Computed values

* ScHfTi2N4 (P3m1): r²SCAN cell volume 251.0 Å³, number of atoms in the cell 24, volume per atom 10.46 Å³
* Ba2AgAuO4 (C2/m): HSE unit cell volume (Z = 2) 286.5 Å³, volume per atom 17.91 Å³